Calculations on GaTe2Se4Cl3 (Cm) with rev-vdW-DF2 yield a volume of the unit cell (Z = 2) of 734.8 Å³ and a volume per atom of 36.74 Å³.
With MACE-MPA-0 (machine-learned potential), we obtain for CsRhSe2 (R-3m) a volume of the unit cell (hexagonal axes, 12 atoms) of 313.3 Å³.
With HSE06, we obtain for Sn3CuAg2 (R-3c) a volume of the unit cell (hexagonal axes, 36 atoms) of 789.1 Å³ and a volume per atom of 21.92 Å³.
Calculations on O3-LiCoO2 with r²SCAN yield a volume of the unit cell (hexagonal axes) of 95.28 Å³ and a number of atoms in the cell of 12.